LaMgSnBi (space group Pmmm) was studied in r2SCAN+rVV10, where its elastic constant C44 equals 26.3 GPa, its elastic constant C55 equals 32.7 GPa and its elastic constant C66 equals 29.6 GPa.